At the r²SCAN+SOC level, Na4SnO3 (space group Cc) shows a spin-orbit-induced spin splitting in the valence band of 0.00 meV, a k-linear spin-splitting coefficient of the valence band of 0.07 eV Å and a magnitude of the conduction-band spin splitting of 0.00 meV.